DFT results

[GGA-PBEsol] tetragonal RhNiSi2 in P4mm, Sb substituting for Si (SbSi) (next to 4 Ni, 2 Rh and 4 Si), 1/16 substitution: substitutional energy = 1.47 eV
[GGA-PBEsol] hexagonal ZrIrSn in P-62c, Al substituting for Sn (AlSn), 1/12 substitution: substitutional energy = -0.38 eV
[GGA-PBEsol] A15 Nb3Si in Pm-3n, Mg substituting for Nb (MgNb), 1/24 substitution: substitutional energy = 0.97 eV
[GGA-PBEsol] cubic Ba2YPdO6 in Fm-3m, Zr substituting for Y (ZrY), 1/4 substitution: substitutional energy = -1.98 eV